Simulation summary

orthorhombic Ca$_3$Pd$_4$Sn$_4$ [Immm] by r2SCAN => Re(ε) at 633 nm -6.3, Im(ε) at 633 nm 7.9
hexagonal TiSnS$_2$ [P6$_3$/mmc] by r2SCAN => Re(ε) at 633 nm 3.7, Im(ε) at 633 nm 13
tetragonal BaAu$_3$Ge [P4/nmm] by r2SCAN => Re(ε) at 633 nm -2.1, Im(ε) at 633 nm 16
cubic InAlSn [F$\bar{4}$3m] by r2SCAN => Re(ε) at 633 nm -33, Im(ε) at 633 nm 13
monoclinic Pd$_2$PbBi [Cm] by r2SCAN => Re(ε) at 633 nm -9.8, Im(ε) at 633 nm 25
rhombohedral SrAu$_4$Zn$_2$Al [R$\bar{3}$m] by r2SCAN => Re(ε) at 633 nm -7.6, Im(ε) at 633 nm 19
tetragonal Zr$_3$Ir [I$\bar{4}$2m] by r2SCAN => Re(ε) at 633 nm -4.4, Im(ε) at 633 nm 23
tetragonal Ca$_2$NiCoN$_2$ [P4$_2$/mnm] by r2SCAN => Re(ε) at 633 nm 0.74, Im(ε) at 633 nm 12
monoclinic La$_3$Ge$_4$Si$_2$ [C2/m] by r2SCAN => Re(ε) at 633 nm -13, Im(ε) at 633 nm 20
tetragonal Y$_2$AgAu [P4/mmm] by r2SCAN => Re(ε) at 633 nm -3.8, Im(ε) at 633 nm 5.8
cubic MgPdAgZn [F$\bar{4}$3m] by r2SCAN => Re(ε) at 633 nm -14, Im(ε) at 633 nm 1.6
hexagonal ScSe [P6$_3$/mmc] by r2SCAN => Re(ε) at 633 nm -3.5, Im(ε) at 633 nm 6.0
tetragonal LaHf$_2$Ir$_2$ [I4/mmm] by r2SCAN => Re(ε) at 633 nm -0.30, Im(ε) at 633 nm 23
hexagonal ZrAuGa [P$\bar{6}$m2] by r2SCAN => Re(ε) at 633 nm 12, Im(ε) at 633 nm 27
tetragonal VMo$_2$Rh$_9$ [P4/mmm] by r2SCAN => Re(ε) at 633 nm -5.9, Im(ε) at 633 nm 66
Hf2NiSi [P21/m] by r2SCAN => Re(ε) at 633 nm -3.2, Im(ε) at 633 nm 14